Simulation summary

| formula | symmetry | method | remark | result |
|---|---|---|---|---|
| TaNbCN | Pmm2 | DFT (r2SCAN) | - | conventional cell volume 44.58 Å³; number of atoms in the cell 4; volume per atom 11.14 Å³ |
| RbAuZrS3 | P2_1/m | r2SCAN+rVV10 | - | conventional cell volume (Z = 2) 292.9 Å³ |
| MgCdSeS | Pca2_1 | DFT (r2SCAN) | - | conventional cell volume 409.6 Å³; number of formula units Z 4 |
| OsGe | P2_13 | DFT (LDA) | - | conventional cell volume (Z = 4) 115.6 Å³; volume per atom 14.45 Å³ |
| Na2Sn4O9 | P-3c1 | DFT (r2SCAN) | - | conventional cell volume (Z = 2) 369.9 Å³; volume per atom 12.33 Å³ |
| MnCu6In | R-3m | DFT (r2SCAN) | - | conventional cell volume (hexagonal axes, 24 atoms) 315.1 Å³ |
| Ta3Mo3C4N2 | P2 | r2SCAN+SOC | - | conventional cell volume 128.2 Å³; number of formula units Z 1 |
| TiSiO4 (titanium orthosilicate) | P-3m1 | DFT-PBEsol | - | conventional cell volume (12 atoms) 242.4 Å³ |
| Be2Ge2P3Sb | C2 | SCAN+rVV10 | - | conventional cell volume (16 atoms) 303.9 Å³ |
| CsRbO | R-3m | vdW-DF3-opt2 | - | conventional cell volume (hexagonal axes) 533.5 Å³; number of atoms in the cell 18 |
| Ba2Ca2GdGe9 | R3m | PBE+U | - | conventional cell volume (hexagonal axes, 42 atoms) 1022 Å³ |
| AuCd-type MoPt | - | optB88-vdW | - | conventional cell volume 61.76 Å³; number of atoms in the cell 4 |
| SnC7 | R3 | PET-MAD-S 1.6 (machine-learned potential) | - | conventional cell volume (hexagonal axes) 189.3 Å³; number of atoms in the cell 24 |
| L12 Pt3Sn | - | DFT-PBEsol | - | conventional cell volume (Z = 1) 64.30 Å³ |
| TiNiO3 | R3c | DFT-PBEsol | not the ground state | conventional cell volume (hexagonal axes, Z = 6) 294.4 Å³; volume per atom 9.813 Å³ |
| Ta5Co4Mo | P4/mmm | PET-OMat-S (machine-learned potential) | - | conventional cell volume (Z = 1) 150.4 Å³; volume per atom 15.04 Å³ |
| Nb6W | C2/m | r2SCAN+rVV10 | - | conventional cell volume (Z = 2) 245.2 Å³ |
| BaCa2Mg | P4mm | MACE-MPA-0 (machine-learned potential) | - | conventional cell volume (4 atoms) 167.5 Å³ |
| SmAgTiO4 | P-42_1m | DFT (r2SCAN) | - | conventional cell volume (28 atoms) 359.5 Å³ |
| B2NAs | P-4m2 | WC | - | conventional cell volume 37.96 Å³; number of atoms in the cell 4; volume per atom 9.491 Å³ |
| cubic antiperovskite Ca3NBi | - | DFT-PBEsol | - | conventional cell volume 114.0 Å³; number of formula units Z 1; volume per atom 22.81 Å³ |
| NiAs-type titanium arsenide | P6_3/mmc | PET-OMat-S (machine-learned potential) | - | conventional cell volume 71.03 Å³; number of atoms in the cell 4 |
| Cu2SiSeS2 | Cc | DFT (LDA) | - | conventional cell volume 428.8 Å³; number of atoms in the cell 24; volume per atom 17.87 Å³ |
| C25H32F6NO2PRu | P1 | r2SCAN+rVV10 | - | conventional cell volume 596.4 Å³; number of formula units Z 1; volume per atom 8.770 Å³ |